DFT results

Crystal; Space group; Functional; Result
ZnIn2SnSb4; I-42m; r2SCAN+rVV10; unit-cell volume (16 atoms) 525.4 Å³
gamma-dicalcium germanate; -; r²SCAN; "unit cell volume (28 atoms) 404.3 Å³; volume per atom 14.44 Å³"
Ba3YbTa2O9; P-3m1; r²SCAN; "unit-cell volume (Z = 1) 220.1 Å³; volume per atom 14.67 Å³"
Cd2SSe; P-4m2; Stillinger-Weber (force field); "cell volume V 104.9 Å³; number of formula units Z 1"